{"compound": "PtMgO3", "space_group": "R3c, No. 161", "method": "DFT (PBEsol)", "conduction-band effective mass [mₑ]": 2.11}
{"compound": "CoGdTeO6", "space_group": "P-31c, No. 163", "method": "r2SCAN+U", "conduction-band effective mass [mₑ]": 5.40}